DFT results

Within GAM, Te substituting for Ag in orthorhombic AgCNS in Pnnm (1 in 8) is found to have a total magnetization of the cell of 0.999 Bohr magnetons and a highest spin moment of any atom of 0.250 Bohr magnetons.

A neutral missing sulfur atom (v_{S}) (site 2 of 3) in triclinic Zr₂Hf₂S₃Se₅ in P1 (48-atom supercell) was studied in DFT (LDA) (remark: doubtful), where its total magnetization of the cell equals 0.396 Bohr magnetons and its highest spin moment of any atom equals 0.066 Bohr magnetons.

orthorhombic Fe₂Cd₂₅S₂₇ in Imm2 (near pair) was studied in DFT-HSE06, where its total magnetization of the cell equals 8 Bohr magnetons and its highest spin moment of any atom equals 3.579 Bohr magnetons.

A gold dopant on a magnesium site (Au_{Mg}) in tetragonal ordered Mg₀.₅Cd₀.₅S in P4̄m2 (1 in every 8 substituted) was studied in mBJ, where its total magnetization of the cell equals 1 Bohr magnetons and its highest spin moment of any atom equals 0.337 Bohr magnetons.